First-principles data

Crystal; Space group; System; Theory; n-type power factor anisotropy at room temperature (AMSET, best-axis peak over worst-axis value at the same doping); Peak n-type ZT at room temperature with an assumed lattice thermal conductivity; Conduction-band deformation potential [eV]; ε_inf specified in the AMSET settings; Zero-frequency dielectric constant ε(0) given to AMSET; Effective PO phonon energy ħω_PO [meV]
BaCaGa4O8; Imm2; temperature: 300, carriers: electrons, doping: 19; r2SCAN meta-GGA; 1.2; 0.08; 2.4; 3.3; 11.2; 42